We ran r²SCAN on tetragonal FeNi9Pd2 (P4/mmm) and found that its cell volume V (12 atoms) is 137.6 Å³. When orthorhombic MnCuPt8Pd6 (Cmmm) is calculated with PET-OMat-S (machine-learned potential), the cell volume V (Z = 2) is 481.8 Å³.